DFT results

* cubic Mn5Pt4Sb4 (space group P-43m): DFT-PBE mass per unit volume 10.29 g/cm³, formation energy ΔE_cp relative to the most competing phases 118 meV/atom, crystal binding energy relative to isolated atoms 4.28 eV per atom, Fermi-level density of states 0.20 per eV per atom
* RbAlS2 (space group C2/c): DFT-PBE calculated bandgap energy 3.22 eV
* rhombohedral BaO3Ti, ε = +3% along [0001], all other strain components zero: PET-MAD-S 1.6 (machine-learned potential) ΔE vs. the undeformed cell 7.939 meV/atom, stress along the uniaxial loading direction (positive for tension) 6.197 GPa
* orthorhombic B6Eu3Rh8 (space group Fmmm): DFT-r2SCAN mass per unit volume 9.58 g/cm³, formation energy ΔE_cp relative to the most competing phases -3 meV/atom, crystal binding energy relative to isolated atoms 5.83 eV per atom, Fermi-level density of states 0.53 per eV per atom
* rhombohedral TeZn (space group R3m): DFT-PBEsol mass per unit volume 5.734 g/cm³, average nearest-neighbor distance ⟨d_NN⟩ 2.627 angstrom, unit-cell parameter a 4.293 angstrom, cell length c 10.51 angstrom, shortest Zn–X distance (X any atom) 2.627 angstrom [measured: TeZn (zincblende, F-43m): density = 5.636 g/cm³]
* B1 HfN, wavelength: 633, thickness: 10: DFT-r2SCAN b* 5, chroma C* 5, solar absorptance of a flat surface 8 %, luminous transmittance T_lum at a film thickness of 10 nm 59 %, photon-energy span of the hyperbolic band 0.00 eV
* MgSiO3 (space group Pbcn): DFT-r2SCAN static ε_r 6.6 [measured: MgSiO3 (enstatite, Pbca): static permittivity = 8.23 (natural mineral)]
* Rb2NiBr5 (space group P4/mmm): r²SCAN+rVV10 maximum local moment m_max 0.79 μB, net magnetization 0.00 T, energy change from FM to the most stable non-FM ordering -128 meV per magnetic atom
* orthorhombic Cr3Fe3O8 (space group Pmma): r²SCAN+U mass per unit volume 5.02 g/cm³, formation energy ΔE_cp relative to the most competing phases 6 meV/atom
* Nb2ZrC3 (space group P-3m1): optB88-vdW volume 11.9 A^3/atom
* orthorhombic Co4MnP (space group Cmcm): DFT-r2SCAN formation energy ΔE_cp relative to the most competing phases 112 meV/atom, Fermi-level density of states 0.58 per eV per atom
* hexagonal Ga3Ge2Lu3Ni (space group P-62m): DFT-r2SCAN minimum plasma frequency over all directions 3.53 eV, maximum directional plasma frequency ω_p,max 3.77 eV, rms group velocity of electrons at the Fermi energy 4.78 10⁵ m/s, resistivity × mean free path (ρλ) 18.8 10⁻¹⁶ Ω m², resistivity–mean free path product along the most favorable axis 18.2 10⁻¹⁶ Ω m², ρ × λ (worst-case axis) 20.1 10⁻¹⁶ Ω m²
* monoclinic ordered Al0.5Ga0.5N (space group C2/m): rev-vdW-DF2 volume 15.5 A^3/atom
* tetragonal InTe2Tl (space group I-4m2): DFT-r2SCAN mass per unit volume 6.68 g/cm³, formation energy ΔE_cp relative to the most competing phases 61 meV/atom, crystal binding energy relative to isolated atoms 2.69 eV per atom
* rhombohedral AgLi (space group R-3m): PW91 calculated bandgap energy 0.00 eV
* tetragonal NaOs2P2 (space group I4/mmm): DFT-r2SCAN magnetic moment 0.00 μB per atom
* rhombohedral C2NbSc (space group R-3m): DFT-PBEsol DOS near E_F (about ±0.2 eV) 0.161 states/eV per atom, ⟨v_F⟩ 5.366 10⁵ m/s
* hexagonal SeV (space group P63/mmc), at the lattice parameters of NiSe: DFT-PBEsol average nearest-neighbor distance ⟨d_NN⟩ 2.463 angstrom, V-site bond length averaged over the 8 nearest neighbours 2.485 angstrom
* orthorhombic In2MgTe3 (space group Immm): DFT-PBEsol magnetic moment 0.00 μB per atom
* ZrRuNb2N4 (space group P-6m2): DFT (LDA) (remark: doubtful: it includes the strain energy of another functional's geometry) formation energy from the elements -1.08 eV per atom
* LiAlSi (space group F-43m): DFT-PBE B_0 63 GPa
* hexagonal AsGe2Hf3Mo3 (space group P-62m): DFT-r2SCAN volume 17.0 A^3/atom
* W3MoSi8 (space group Cmmm), (010) surface, 7.9 Å film: PET-MAD-S 1.6 (machine-learned potential) specific surface energy 2.14 J m-2
* monoclinic ordered KW1.5Mo1.5Te3 (space group P21/m): r²SCAN+rVV10 volume 26.5 A^3/atom